Simulation summary

Fe5Ca (P6/mmm, No. 191)
functional: DFT (r2SCAN)
cell volume (Z = 1): 92.30 Å³

BeBa3N2Se (P4/mmm, No. 123)
functional: DFT (LDA)
unit cell volume (Z = 1): 169.1 Å³
volume per atom: 24.16 Å³